Calculated properties

SrV4O8 (space group C2/m), (20-1) surface, ending in 2 O over V / r²SCAN / work function 3.94 eV
Hf-Pd-Cu compound HfPdCu (space group #107), (110)-oriented surface, slab thickness = 14.3 Å / r²SCAN / work function 4.42 eV